DFT results

## LaSmTh2O6 (space group R-3m)
r²SCAN0 results
ρ$_{calc}$: 8.67 g/cm3
energy above the convex hull of competing phases: 48 meV atom⁻¹

## GaTiSe$_{3}$ (gallium titanium selenide) (space group Pnma, no. 62)
r²SCAN+rVV10 results
d$_{NN}$(Ga–Se): 2.38 Å
d$_{NN}$(Ti–Se): 2.53 Å

## Ca-Cd-Ga compound Ca$_{3}$Cd$_{3}$Ga$_{8}$ (space group Immm, no. 71)
r2SCAN results
V/N: 21 Å3/atom

## InGa$_{5}$N$_{5}$As (space group P3m1, no. 156)
PET-OMat-S+D3(BJ) (machine-learned potential) results
remark: without LO-TO splitting
highest Γ-point phonon frequency: 675 cm⁻¹

## Mg$_{6}$FeO$_{8}$ (magnesium iron oxide) (space group Fm$\bar{3}$m, no. 225)
r²SCAN+U results
valence-band separation E$_{v1}$ − E$_{v2}$ within the VBM spin channel: 0.58 eV

## Dy-Cr-Al compound DyCr$_{4}$Al$_{8}$ (space group I4/mmm, no. 139)
r2SCAN results
maximum atomic-sphere spin moment excluding 4f moments: 2.89 Bohr magnetons
energy of the most stable non-altermagnetic spin configuration with respect to the most stable altermagnetic one: -205 meV per magnetic atom

## TlMgNpBr$_{6}$ (thallium magnesium neptunium bromide) (space group P$\bar{3}$1c, no. 163)
r²SCAN+U results
occupation n_4p per Br atom: 5.5
centroid of the occupied Br 4p PDOS (E$_{VBM}$ = 0): -2.45 eV

## cesium bromodichloride (space group P6$_{3}$/mmc, no. 194), +3% biaxial strain in the (0001) plane
PBEsol results
strain energy: 2.366 meV atom⁻¹
avg. in-plane stress (+ = tension): 0.290 GPa